Q: What does DFT-r2SCAN give for the (010) surface of lithium zinc phosphate (Pna2_1, No. 33) (outermost layer O, subsurface LiZnPO2)?
A: The surface energy σ is 0.9 J/m².